DFT results

We ran r2SCAN+U on Cl8 H1 Pu2 in P-1 and found that its absolute local spin moment on Pu including SOC is 4.16 μB and its net spin magnetic moment including spin–orbit interaction is 8.71 μB per formula unit.

We ran r2SCAN shifted to the HSE06 gap+SOC on Bi1 Li2 Na1 in Fm-3m and found that its long-wavelength refractive index is 3.30, its clamped-ion dielectric permittivity ε(∞) is 10.9, its index of refraction n for 589 nm light is 3.86, its lowest photon energy with direct absorption coefficient α<sub>dir</sub> ≥ 1 μm⁻¹ is 0.69 eV, its calculated absorption onset relative to the band gap is 0.42 eV and its lowest photon energy with direct absorption coefficient α<sub>dir</sub> ≥ 10 μm⁻¹ is 2.01 eV.

When Ce1 Na3 Se6 Sn2 in C2/m is calculated with r2SCAN+rVV10, the density of states at the Fermi level with spin-orbit coupling is 0.48 per eV per atom.

When ordered CuAlSe<sub>1.5</sub>S<sub>0.5</sub> in C2 is calculated with HSE06, the HSE06 BTE lattice thermal conductivity κ<sub>L</sub> in the best-conducting direction at 300 K is 5.74 W m⁻¹ K⁻¹.

We ran r2SCAN+SOC on H8 Hf1 K2 Sr1 in I-4 and found that its valence-band spin splitting is 9 meV, its spin-splitting parameter α of the valence band is 0.08 eV Å and its SOC-induced conduction-band spin splitting is 0.00 meV.

We ran r2SCAN+U on Ac2 Ca1 Co1 O6 in P2<sub>1</sub>/c and found that its average volume per atom is 13.3 Å3/atom.

When Al5 Ni2 Y1 in Immm is calculated with r2SCAN, the reflectivity at 450 nm is 59 %, the reflectivity at 550 nm is 60 %, the reflectivity at 633 nm is 57 % and the reflectivity at 650 nm is 56 %.

We ran HSE06+SOC on hole transport in ordered GeTe<sub>0.5</sub>Se<sub>0.5</sub> in R3m and found that its Seebeck coefficient S at T = 300 K and doping concentration 1e+18 cm⁻³ is 427 uV/K, its Seebeck coefficient S at T = 300 K and doping concentration 1e+19 cm⁻³ is 234 uV/K and its Seebeck coefficient S at T = 300 K and doping concentration 1e+20 cm⁻³ is 63 uV/K.

When Ba2VS4 in P21/m is calculated with r2SCAN+rVV10, the average volume per atom is 27.0 Å3/atom.

We ran r2SCAN on Co3Si2 in P-3m1 and found that its shortest Co–Si distance is 2.25 Å.

We ran r2SCAN on Co1 Ni1 Si2 Zr1 in I-4m2 and found that its orbital-resolved DOS at E<sub>F</sub> for Zr 4d (eV⁻¹ per Zr atom) is 0.59, its orbital-resolved DOS at E<sub>F</sub> for Co 3d (eV⁻¹ per Co atom) is 0.54, its orbital-resolved DOS at E<sub>F</sub> for Ni 3d (eV⁻¹ per Ni atom) is 0.27 and its orbital-resolved DOS at E<sub>F</sub> for Si 3p (eV⁻¹ per Si atom) is 0.12.

When Co2 Pt1 Ti2 in P4/mbm is calculated with r2SCAN, the D(E<sub>F</sub>) is 0.54 per eV per atom.